C14H13Ag2NO5P2 in P-1 by r2SCAN+rVV10 => electron occupation of the 4d subshell per silver atom 9.9, DOS-weighted average of E − E_VBM over occupied Ag 4d states -1.58 eV, electron occupation of the 2p subshell per carbon atom 2.9, DOS-weighted average of E − E_VBM over occupied C 2p states -4.81 eV, electron occupation of the 3p subshell per phosphorus atom 1.3, DOS-weighted average of E − E_VBM over occupied P 3p states -6.27 eV
Fe2Co3Ir2 in C2/m by DFT (r2SCAN) => electron occupation of the 3d subshell per iron atom 6.6, occupied Fe 3d band center relative to the Fermi level -3.06 eV, electron occupation of the 3d subshell per cobalt atom 7.7, occupied Co 3d band center relative to the Fermi level -2.71 eV, electron occupation of the 5d subshell per iridium atom 8.0, occupied Ir 5d band center relative to the Fermi level -3.57 eV
Y2Au5Si3 in Cmc21 by DFT (r2SCAN) => electron occupation of the 4d subshell per yttrium atom 2.2, occupied Y 4d band center relative to the Fermi level -3.19 eV, electron occupation of the 5d subshell per gold atom 9.6, occupied Au 5d band center relative to the Fermi level -5.39 eV, electron occupation of the 3p subshell per silicon atom 3.2, occupied Si 3p band center relative to the Fermi level -3.89 eV
CdPb2O2At2 in C2/m by r2SCAN+rVV10 => electron occupation of the 2p subshell per oxygen atom 5.0, DOS-weighted average of E − E_VBM over occupied O 2p states -2.61 eV, electron occupation of the 6p subshell per astatine atom 5.4, DOS-weighted average of E − E_VBM over occupied At 6p states -1.69 eV